Calculated properties

compound; space group; case; method; phonon frequency below which 50% of the heat is carried [1/cm]; phonon frequency below which 90% of the heat is carried [1/cm]
WOF3; P212121, orthorhombic; at 300 kelvin; r2SCAN+U; 40; 318